{"compound": "monoclinic Cu2SiS3", "space_group": "Cc", "system": "Ni on Cu's site, site 4a at 0 0.25 0.5", "method": "HSE06", "transition level ε(+1/0) measured from the VBM [eV]": 0.31, "transition level ε(+1/0) measured down from the CBM [eV]": 2.14, "transition level ε(0/-1) measured from the VBM [eV]": 2.19, "transition level ε(0/-1) measured down from the CBM [eV]": 0.27}
{"compound": "YAlO3", "space_group": "Pnma", "system": "native Al interstitial (Al_i)", "method": "DD-RSH-CAM", "remark": "further charges may be stable", "transition level ε(+3/+2) measured from the VBM [eV]": 5.79, "transition level ε(+3/+2) measured down from the CBM [eV]": 3.15, "transition level ε(+2/+1) measured from the VBM [eV]": 5.83, "transition level ε(+2/+1) measured down from the CBM [eV]": 3.10}
{"compound": "Ag2ZnSiSe4", "space_group": "I-4", "system": "Zn antisite on the Ag site (Zn_Ag), site 2a: 0 0 0", "method": "r2SCAN with HSE06 band edges", "transition level ε(+1/0) measured from the VBM [eV]": 1.95, "transition level ε(+1/0) measured down from the CBM [eV]": 0.02}
{"compound": "α-PbO2-type GeO2", "system": "Cl dopant on an O site (Cl_O)", "method": "r2SCAN with HSE06 band edges", "remark": "further charges may be stable", "transition level ε(+1/0) measured from the VBM [eV]": 3.96, "transition level ε(+1/0) measured down from the CBM [eV]": 0.02}
{"compound": "C22H8F8", "space_group": "P-1", "system": "S dopant on a F site (S_F), 2i site at (0.49, 0.99, 0.35)", "method": "r2SCAN+rVV10 with HSE06 band edges", "remark": "further charges may be stable", "transition level ε(0/-1) measured from the VBM [eV]": 1.74, "transition level ε(0/-1) measured down from the CBM [eV]": 1.69}
{"compound": "A-La2O3", "system": "H–Ge complex (H_i–Ge_La)", "method": "PBE0", "remark": "the host may rearrange around Ge_La–H_i(0); the host may rearrange around Ge_La–H_i(-2)", "transition level ε(0/-2) measured from the VBM [eV]": 4.14}
{"compound": "BaCaGa4O8", "space_group": "Imm2", "system": "K dopant on a Ba site (K_Ba)", "method": "HSE06", "remark": "further charges may be stable", "transition level ε(0/-1) measured from the VBM [eV]": 0.90, "transition level ε(0/-1) measured down from the CBM [eV]": 4.03}
{"compound": "Y2MgSe4", "space_group": "Fd-3m", "system": "Y on Mg's site", "method": "HSE06", "transition level ε(+1/0) measured from the VBM [eV]": 2.13, "transition level ε(+1/0) measured down from the CBM [eV]": 0.04}